DFT results

Calculations on orthorhombic CoTeO<sub>3</sub> (space group Pnma, orthorhombic) with DFT-HSE06 yield an E<sub>f</sub> of -1.16 eV/atom.

Calculations on ordered Rb0.5K1.5SeO3 (space group #147) with DFT-HSE06 yield a theoretical smallest direct band-gap energy E<sub>g</sub>,dir of 5.89 eV and a theoretical electronic band gap E<sub>g</sub> with SOC included of 5.66 eV.

Calculations on tetragonal IrK<sub>2</sub>Cl<sub>4</sub>F<sub>2</sub> (space group I4/mmm, tetragonal) with DFT-r2SCAN yield a ΔE to next VB (same spin) of 0.23 eV.

Calculations on the (010) surface of CsThS2F (space group P21/m) (4.2 Å film) with DFT-r2SCAN yield a theoretical E<sub>gap</sub> of 3.03 eV.

With r2SCAN+U, we obtain for KPb2MoF8 (space group P2/m) an average volume of potassium atoms by Bader partitioning of 18.5 Å3, an average volume of lead atoms by Bader partitioning of 21.6 Å3, an average volume of molybdenum atoms by Bader partitioning of 13.1 Å3 and an average volume of fluorine atoms by Bader partitioning of 14.8 Å3.

With DFT-r2SCAN, we obtain for the neutral V<sub>Sn</sub> defect in monoclinic Sn<sub>3</sub>AgSr<sub>3</sub> (space group C2/m, monoclinic) (Sn-rich) a formation enthalpy of 1.61 eV.

With DFT-r2SCAN, we obtain for orthorhombic Ti<sub>4</sub>Sb (space group Imma, orthorhombic) a magnetic moment of 0.21 μB/atom.

With r2SCAN+rVV10, we obtain for orthorhombic MgBa<sub>2</sub>P<sub>2</sub> (space group Ibam, orthorhombic) a √⟨u²⟩ per Cartesian component for Ba at 0 K of 0.043 angstrom, a √⟨u²⟩ per Cartesian component for Mg at 0 K of 0.057 angstrom and a √⟨u²⟩ per Cartesian component for P at 0 K of 0.057 angstrom.

With DFT-r2SCAN, we obtain for tetragonal PdMgSrGe<sub>2</sub> (space group I-4m2, tetragonal) (+4.5% shear strain between [100] and [001]) (remark: without LO-TO splitting) a maximum zone-center phonon frequency (no LO-TO splitting) of 286 cm⁻¹.

With DFT-r2SCAN, we obtain for monoclinic Gd<sub>2</sub>OS<sub>2</sub> (space group P2<sub>1</sub>/c, monoclinic) (at 300 K) a cubic anharmonic force as a percentage of the harmonic force at classical thermal displacements of 15, a percentage share of four-phonon interactions in the scattering of heat-conducting phonons of 4 and an off-diagonal contribution to lattice thermal conductivity in percent of 6.

With RPA@r2SCAN, we obtain for trigonal Cd<sub>2</sub>SrO<sub>3</sub> (space group P-3m1, trigonal) an E<sub>f</sub> of -1.84 eV/atom.

With DFT-PBEsol, we obtain for tetragonal GaIrV (space group I4mm, tetragonal) a wavenumber of the lowest-lying optical phonon at the Brillouin zone centre (negative if imaginary) of 149.4 cm⁻¹, a phonon-limited basal-plane resistivity at 300 K of 43.59 micro-ohm cm, a phonon-limited electrical resistivity ρ<sub>c</sub> at 300 K of 24.40 micro-ohm cm, a total EPC strength λ of 0.521 and an electronic mean free path ℓ at 300 K of 4.229 nm.